DFT results

[DFT (r2SCAN)] (100)-oriented Zn3Ce surface (Pnma), outermost layer Zn, subsurface Zn and CeZn: work function = 3.92 eV
[DFT (PBEsol)] PtNi6Zn2 (C2/m), (100) surface, 7.6 Å film: work function = 4.48 eV
[rVV10+SOC] PuBr3 (Cmcm), sheet, 1 layer (remark: doubtful): work function = 5.56 eV
[DFT (r2SCAN)] (11-1)-oriented Ta6O surface (C2/c): work function = 3.91 eV
[HSE06+D3(BJ)] W2ReS4Se2 (Cm), sheet, 2 layers (remark: doubtful): work function = 4.16 eV
[DFT (r2SCAN)] (001)-oriented Zn6TiMg5 surface (Cmmm), outermost layer 3 Mg, subsurface 3 Zn: work function = 3.55 eV
[DFT (r2SCAN)] (100)-oriented RuLaGe3 surface (I4mm), outermost layer RuLaGe3, subsurface RuLaGe3: work function = 4.02 eV
[DFT (r2SCAN)] (103)-oriented Pd7MnP2 surface (I4/mmm), outermost layer Pd, subsurface Pd, Pd and MnP2: work function = 4.48 eV